Computed values

When PtGeTe (P213) is calculated with optB86b-vdW, the magnetization M is 0.00 Bohr magnetons per atom. When AgCo2Zr3 (P4/mmm) is calculated with TM (remark: doubtful: the cells may be in different spin or electronic states, so their differences needn't come from the stated change), the N(E) within ~0.4 eV of EF is 1.174 states/eV per atom. When Ta2Cr2C3 (R-3m) is calculated with DFT (PBEsol), the heat of formation is -0.38 eV/atom. When monoclinic GaTlSe2 is calculated with r2SCAN+rVV10, the Tl 6s orbital occupancy per atom is 1.9, the centre of gravity of the occupied Tl 6s states with respect to the top of the valence band is -4.65 eV, the Tl 6p orbital occupancy per atom is 0.9, the Ga 4s orbital occupancy per atom is 1.0, the centre of gravity of the occupied Ga 4s states with respect to the top of the valence band is -7.36 eV and the Ga 4p orbital occupancy per atom is 1.8. When K2O2 (Cmce) is calculated with DFT (r2SCAN), the calculated energy gap is 2.95 eV. When the V5MnO12 (001) surface (C2) (terminated by O over MnV2O2) is calculated with DFT (r2SCAN), the workfunction is 4.50 eV. When MgVPd2 (P4/mmm) is calculated with DFT (r2SCAN), the D(EF) is 0.50 per eV per atom. When V2PdO6 (C2/c) is calculated with DFT (r2SCAN), the vibrational contribution to the free energy at 50 K is 74 meV/atom, the vibrational contribution to the free energy at 100 K is 72 meV/atom, the vibrational contribution to the free energy at 200 K is 61 meV/atom, the vibrational contribution to the free energy at 298 K is 44 meV/atom, the vibrational contribution to the free energy at 600 K is -44 meV/atom and the vibrational contribution to the free energy at 1000 K is -214 meV/atom.